CuAu2Zn (Fm-3m, no. 225) / r2SCAN, from the optical spectrum / plasma frequency ω_p of the free electrons 9.43 eV
BaGe (Cmcm) / r2SCAN, from the optical spectrum / plasma frequency ω_p of the free electrons 1.84 eV